DFT results

With r²SCAN, we obtain for Fe2CoNi (Fm-3m, cubic) a magnetic moment of 2.20 μB/atom.